Simulation summary

DFT-HSE06 gives an interstitial Na atom next to a Zr dopant on a Si site in alpha-quartz silica (P3₂21) (remark: the host may rearrange around Zr_Si–Na_i(-1)) a charge-state transition level (+/−) referenced to the VBM of 6.31 eV and a charge-state transition level (+/−) under the CBM of 1.47 eV.
DFT-HSE06 gives a Si dopant on a Zr site next to a Sc dopant on a Zr site in baddeleyite (zirconia) (remark: some electrons of Sc_Zr–Si_Zr(-2) may be the host's own; some electrons of Sc_Zr–Si_Zr(-3) may be the host's own) a charge-state transition level (2−/3−) referenced to the VBM of 5.09 eV and a charge-state transition level (2−/3−) under the CBM of 0.12 eV.
DFT-HSE06 predicts that interstitial N in CuPN2 (I-42d) has a charge-state transition level (+/−) referenced to the VBM of 1.44 eV, a charge-state transition level (+/−) under the CBM of 1.85 eV, a charge-state transition level (−/2−) referenced to the VBM of 1.76 eV, a charge-state transition level (−/2−) under the CBM of 1.53 eV, a charge-state transition level (2−/3−) referenced to the VBM of 2.84 eV and a charge-state transition level (2−/3−) under the CBM of 0.45 eV.
DFT-HSE06 predicts that a Bi dopant on a Si site in melt-quenched amorphous Si₃₆.₃₆N₁₈.₁₈O₄₅.₄₅ (at.%) (mean across sites) (remark: this method failed its lab check in oxides; a learned potential made the glass; HSE06 spreads holes too much in silica) has a charge-state transition level (+/0) referenced to the VBM of 0.71 eV, a charge-state transition level (+/0) under the CBM of 4.74 eV, a charge-state transition level (0/−) referenced to the VBM of 1.55 eV, a charge-state transition level (0/−) under the CBM of 3.91 eV, a charge-state transition level (−/2−) referenced to the VBM of 4.97 eV and a charge-state transition level (−/2−) under the CBM of 0.49 eV.
DFT-HSE06 gives O vacancy in Bi2MgO5 (Pbca) (site 8c at 0.03 0.68 0.69) (remark: further charges may be stable) a charge-state transition level (2+/0) referenced to the VBM of 0.92 eV and a charge-state transition level (2+/0) under the CBM of 0.74 eV.
DFT-r2SCAN predicts that C on O's site next to F on O's site in beta-Ga2O3 (C2/m) has a charge-state transition level (+/−) referenced to the VBM of 2.24 eV.
DFT-HSE06 predicts that an interstitial H atom in antifluorite dimagnesium carbide (remark: further charges may be stable) has a charge-state transition level (+/−) referenced to the VBM of 1.36 eV and a charge-state transition level (+/−) under the CBM of 0.04 eV.
DFT-r2SCAN gives a P dopant on a Si site next to a P dopant on a Si site in zircon-type ZrSiO₄ (remark: some electrons of P_Si–P_Si(-4) may be the host's own; P_Si–P_Si(-4) may not be converged) a charge-state transition level (2−/4−) referenced to the VBM of 5.32 eV.